First-principles data

Ti5PdPt2 (space group P-4m2) / r2SCAN meta-GGA / distance between nearest titanium atoms: 2.43 angstrom / closest Ti–Pd contact distance: 2.52 angstrom / closest Ti–Pt contact distance: 2.73 angstrom
LiSi7B6 (space group Cmce) / r2SCAN meta-GGA / atomic volume: 13.8 Å^3/atom
Mo(Se1−xSx)2 (x = 0.889) (space group P63/mmc), random-alloy phase / r2SCAN+rVV10 / mixing enthalpy ΔH_mix: 0.9 meV atom⁻¹ / Ω (regular solution model): 0.013 eV per shared site / crystal density: 5.13 g/cm³ / (V − V_Vegard)/V_Vegard: 0.2 %
KThCu2P2 (space group P-3m1) / r2SCAN meta-GGA / reflectance trough wavelength: 500 nm / reflectance R(λ_dip): 31 %
PdF2 (space group P3121) / r2SCAN meta-GGA / formation energy relative to the convex hull: 83 meV atom⁻¹ / atomization energy per atom: 3.28 eV per atom / crystal density: 5.25 g/cm³; vs experiment: PdF2 (phase not stated): cohesive energy = 3.46 eV per atom (heats of formation), density = 5.76 g/cm³
HfTiO4 (space group Pnc2), neutral V_Hf defect, 24-atom cell / DFT-LDA / computed largest energy gap near the Fermi level: 2.922 eV / computed energy gap between occupied and unoccupied states: 0.000 eV; vs experiment: HfTiO4 (orthorhombic, Pbcn): optical gap = 3.42 eV (film, annealed, indirect allowed transition, XPS Hf:Ti 0.38:0.62, optical absorption)
Th2Ni17-type Lu2Fe17 (space group P63/mmc) / r2SCAN meta-GGA / PDOS(EF) of lutetium 5d orbitals per eV per atom of Lu: 0.45 / PDOS(EF) of lutetium 4f orbitals per eV per atom of Lu: 0.005 / PDOS(EF) of iron 3d orbitals per eV per atom of Fe: 0.44
GaAlAsSb (space group Pmm2), (010) surface, 10.5 Å film / WC / surface ionization potential (IP): 4.63 eV